Calculations on V$_{2}$Pd$_{8}$Al in C2/m with r2SCAN meta-GGA yield a mean Bader basin volume (V) of 10.2 Å³, a mean Bader basin volume (Pd) of 16.6 Å³ and a mean Bader basin volume (Al) of 7.3 Å³.
Calculations on Pd$_{5}$SbP in P4/mmm with r2SCAN meta-GGA yield a mean Bader basin volume (Pd) of 16.0 Å³, a mean Bader basin volume (Sb) of 18.1 Å³ and a mean Bader basin volume (P) of 12.5 Å³.